Calculated properties

Q: What does PBEsol give for Sr2MgAsPO8 (No. 160)?
A: The cell volume (hexagonal axes, 39 atoms) is 489.8 Å³.

Q: What does r2SCAN+rVV10 give for TiAsTe4 (C2/m)?
A: The unit cell volume is 336.6 Å³, the number of formula units Z is 2 and the volume per atom is 28.05 Å³.

Q: What does MACE-MPA-0 (machine-learned potential) give for CoCu4 (No. 84)?
A: The conventional cell volume (20 atoms) is 236.4 Å³.

Task: estimate the r²SCAN result for Mn2FePtNi2 (No. 99).
Answer: cell volume V 77.43 Å³ and number of formula units Z 1